DFT results

| Formula | Space group | Case | Theory | Result |
|---|---|---|---|---|
| BaZnBi2 | I4/mmm | electrons | HSE06 + SOC | S at carrier concentration 1e+18 cm⁻³ and T = 900 K -5 uV/K; S at carrier concentration 1e+19 cm⁻³ and T = 900 K -6 uV/K; S at carrier concentration 1e+20 cm⁻³ and T = 900 K -18 uV/K; S at carrier concentration 1e+21 cm⁻³ and T = 900 K -72 uV/K |
| SrS2 | I4/mcm, #140 | free holes | r2SCAN + SOC | S at carrier concentration 1e+18 cm⁻³ and T = 900 K 606 uV/K; S at carrier concentration 1e+19 cm⁻³ and T = 900 K 408 uV/K; S at carrier concentration 1e+20 cm⁻³ and T = 900 K 220 uV/K; S at carrier concentration 1e+21 cm⁻³ and T = 900 K 86 uV/K |
| Cd2ZnSe2S | Cmc21 | electrons | r2SCAN + SOC | S at carrier concentration 1e+18 cm⁻³ and T = 900 K -384 uV/K; S at carrier concentration 1e+19 cm⁻³ and T = 900 K -198 uV/K; S at carrier concentration 1e+20 cm⁻³ and T = 900 K -68 uV/K |
| Ni4Zr3Ge4 | Immm, #71 | conduction-band electrons | HSE06 + SOC | S at carrier concentration 1e+18 cm⁻³ and T = 900 K 20 uV/K; S at carrier concentration 1e+19 cm⁻³ and T = 900 K 20 uV/K; S at carrier concentration 1e+20 cm⁻³ and T = 900 K 19 uV/K; S at carrier concentration 1e+21 cm⁻³ and T = 900 K 7 uV/K |